Simulation summary

Li2CaAg2P2 (No. 166), -2.4% biaxial strain in the (10-10) plane by r2SCAN meta-GGA → computed bandgap 0.00 eV
Hf2CrCd (No. 123) by HSE06 hybrid DFT → computed bandgap 0.00 eV
CeHoEr2N4 (No. 10) by HSE06 hybrid DFT (remark: 4f levels left out) → computed bandgap 0.00 eV
Zr2GeP3 (No. 115) by HSE06 hybrid DFT → computed bandgap 0.00 eV
CsCo20Ge6 (P-3m1) by r2SCAN meta-GGA → computed bandgap 0.00 eV
platinum disulphide (No. 186), +0.8% biaxial strain in the (0001) plane by HSE06+D3(BJ) → computed bandgap 1.41 eV; vs experimental value: unstrained PtS2 (P-3m1): band gap = 0.95 eV (layer-type structure)
PaON (Pnma) by r2SCAN meta-GGA → computed bandgap 2.19 eV
AgSe3I (Pmna) by r2SCAN+rVV10 → computed bandgap 1.56 eV